r2SCAN+rVV10 run on orthorhombic SrIn₂PaCl₈ (strontium indium protactinium chloride) (Pmmm) finished: magnetization M = 0.0 Bohr magnetons per atom
r²SCAN run on cubic intermetallic Sc₁₂Fe₆Al (Im3̄) finished: electric field gradient (EFG) V_zz at aluminum nuclei = 0.00 ×10²¹ V/m²
HSE run on tetragonal Tl₂CdZnF₆ (thallium cadmium zinc fluoride) (P4/mmm), at 6 GPa finished: calculated band gap = 5.1 eV
r²SCAN run on cubic Co (P4₁32), at 300 K finished: frequency ω at which the normalized cumulative κ_L reaches 50% = 68 1/cm, frequency ω at which the normalized cumulative κ_L reaches 90% = 238 1/cm
r2SCAN+rVV10 run on hexagonal CsNbW₂Se₆ (cesium niobium tungsten selenide) (P6̄2m) finished: theoretical density = 6.51 g/cm³, energy relative to competing phases = -16 meV per atom, cohesive energy = 4.95 eV atom⁻¹
r²SCAN run on cubic intermetallic Y₆Pd₁₃Al₄ (Im3̄m) finished: ħω_p (intraband, unscreened) = 2.92 eV, lowest plasmon excitation energy = 11.99 eV, plasmonic FOM (−Re ε/Im ε) at 633 nm = 0.31, absorptance averaged over the solar spectrum in the opaque limit = 40 %, visible light transmittance of a 10 nm film = 34 %, average interband dielectric loss factor ε″ over the 800–2500 nm band = 45
r2SCAN+U run on monoclinic Bi₅V₂O₁₂ (bismuth vanadium oxide) (C2) finished: atomic volume = 14 Å3/atom
r2SCAN+rVV10 run on La6P2NTe3 (C2/m) finished: ħω_p (intraband, unscreened) = 3.00 eV, lowest principal unscreened plasma frequency = 2.04 eV, lowest plasmon excitation energy = 14.25 eV, absorptance averaged over the solar spectrum in the opaque limit = 66 %, visible light transmittance of a 10 nm film = 61 %, width of the photon-energy range with hyperbolic dispersion = 0.36 eV